formula	space group	method	remark	result
RuPtAl2	P4/mmm, no. 123	HSE	-	unit cell volume (4 atoms) 53.96 Å³; volume per atom 13.49 Å³
Mn2IrO4	Cmmm, no. 65	MACE-MPA-0 (machine-learned potential)	doubtful: it relaxed to a cell whose proportions differ from the given one's by over 8%	unit cell volume (Z = 2) 179.3 Å³; volume per atom 12.81 Å³
Sn3SiO8	Immm, no. 71	GGA-PBEsol	-	unit cell volume 265.9 Å³; number of formula units Z 2; volume per atom 11.08 Å³
TiSnSe4	P2/m	rVV10	-	volume of the conventional unit cell (6 atoms) 151.1 Å³; volume per atom 25.18 Å³
NbAg	Pm-3m	GGA-PBEsol	-	cell volume (Z = 1) 34.70 Å³
MnPd5P	P4/mmm, no. 123	r²SCAN	-	volume of the conventional unit cell 104.4 Å³; number of formula units Z 1
Mo4Ir5Ge	Pmc2_1, no. 26	r²SCAN	-	unit cell volume (80 atoms) 1202 Å³
Li2CdSnSeSTe2	Cm, no. 8	r²SCAN	-	unit cell volume (16 atoms) 454.3 Å³